Calculated properties

Within r2SCAN+rVV10, CsZr2F9 (space group I4/mcm) is found to have a unit cell volume (Z = 4) of 845.3 Å³.